Calculations on rock-salt HfN in Fm-3m with r²SCAN yield a formation energy of -1.92 eV/atom. Measurements on HfN (Fm-3m) find a formation enthalpy of -88.24 kcal/mol (cubic).
With HSE06, we obtain for TlAgHfS3 (thallium silver hafnium sulfide) in P21/m, No. 11 a calculated least direct gap of 2.03 eV, a calculated band gap with spin-orbit coupling of 1.93 eV and a calculated least direct gap with spin-orbit coupling of 2.02 eV.
Calculations on Na2TcCl2F4 in C2/m, No. 12 with r²SCAN yield an energy above hull of 47 meV/atom, a cohesive energy of 3.94 eV/atom and a density of 3.04 g/cm³.
Calculations on USnN (uranium tin nitride) in P4/nmm, No. 129 with r²SCAN yield a unscreened plasma energy of free electrons of 3.94 eV, a least unscreened plasma energy over polarisations of 1.38 eV, a lowest plasmon of 14.91 eV, a plasmonic quality −ε1/ε2 at 633 nm of 0.13, a sunlight absorbed by an opaque piece of 45 % and a daylight through a 10 nm film of 30 %.
With r²SCAN, from the optical spectrum, we obtain for La2Sc2O (lanthanum scandium oxide) in P4/mmm, No. 123 a plasma energy of the free electrons of 3.66 eV.
With r²SCAN, we obtain for Ca6AgIn5 intermetallic in P2/m, No. 10 an interband ε2 (3 eV) of 7.8 and an interband ε2 (5 eV) of 4.6.
With r²SCAN, we obtain for Ti2Ni2AlSb (titanium nickel aluminum antimonide) in I-42d, No. 122 a rms displacement along one axis at 298 K (Ti) of 0.066 Å, a rms displacement along one axis at 298 K (Ni) of 0.065 Å, a rms displacement along one axis at 298 K (Al) of 0.071 Å and a rms displacement along one axis at 298 K (Sb) of 0.062 Å.
Calculations on Eu3Sn2Se2Te3 in C2/m, No. 12 with MS-PBEl yield a largest spin moment on one atom of 6.628 μB.
Calculations on ScNbO4 (scandium niobium oxide) in F-43m, No. 216 (on the lattice of AlNbO4) with r²SCAN yield a lowest optical phonon at the zone centre (negative if imaginary) of -265.2 cm⁻¹, a mean electronic relative permittivity of 2.462, a long-wavelength refractive index (mean over directions) of 1.569 and a birefringence (extraordinary less ordinary index) of 0.000.
Calculations on Al4As2S3 in Pca21 with r²SCAN+rVV10 yield a bulk modulus of 47 GPa.
Calculations on Y3GeSe2 in Immm with linear response in r²SCAN yield an electron-phonon coupling λ in r2SCAN of 0.23.
With r²SCAN+rVV10, we obtain for LiSrPuSe3 (lithium strontium plutonium selenide) in P21/m, No. 11 a magnetic moment of 0.83 μB/atom.
Calculations on TaNb5S6 (tantalum niobium sulfide) in P-31m, No. 162 (+1% biaxial strain in the (0001) plane) with r²SCAN yield a lowest optical phonon at the zone centre (negative if imaginary) of 80.69 cm⁻¹.
With r²SCAN, we obtain for RhCuZnIn intermetallic in F-43m, No. 216 a mean Bader charge (Rh) of -0.81 e, a mean Bader charge (Cu) of -0.04 e, a mean Bader charge (Zn) of 0.33 e and a mean Bader charge (In) of 0.52 e.
Calculations on L10 TiRh(110) with r²SCAN yield a surface energy of 2.09 J/m2.
With r²SCAN+U, we obtain for CuRuO4 in P21/c a volume of 10.4 Å³/atom.
With r²SCAN+U, we obtain for Ca2MnHfO6 in P21/c a volume of 11.5 Å³/atom.
With r²SCAN with HSE06 band edges, we obtain for Ga on the Cd site in CdGa4As4S in R3m, No. 160 (in the growth that favours it most) a formation energy with Fermi level at valence band top (charge +1) of -0.35 eV, a formation energy with Fermi level at valence band top (charge 0) of 0.88 eV and a formation energy with Fermi level at valence band top (charge -1) of 2.59 eV.
With r²SCAN+rVV10, we obtain for an iridium(001)/lithium tantalate (10−10) stack a spacing of 1.69 Å.
Calculations on Ni3Pt4 intermetallic in R3, No. 146 with r²SCAN+DMFT at 600 K with a fixed double counting, paramagnetic yield a paramagnet's gap by DMFT of 0.0 eV, a largest instantaneous local moment along one axis by DMFT of 1.04 μB and a paramagnet's largest lasting local moment along one axis by DMFT of 0.32 μB.
With r²SCAN+rVV10, we obtain for a random alloy of Pb0.933Rh0.067Se in Fm-3m a mean sizes of spin moments in atomic spheres (Rh) of 0.67 μB.
With r²SCAN, we obtain for Pd8Sn2Bi in Immm an interband ε2 (0.5 eV) of 83, an interband ε2 (0.75 eV) of 59, an interband ε2 (1 eV) of 45, an interband ε2 (1.25 eV) of 31, an interband ε2 (1.5 eV) of 23 and an interband ε2 (2 eV) of 18.
With r²SCAN+U shifted to the HSE06 gap, we obtain for Hg2MnF8 (mercury manganese fluoride) in C2/m, No. 12 a refractive index at 589 nm (along b) of 1.77, a refractive index at 589 nm (at 46° from c) of 1.83 and a refractive index at 589 nm (at 27° from a) of 1.89.
Calculations on Cs2PuI4Cl2 in C2/m with HSE06 yield a calculated band gap of 1.55 eV.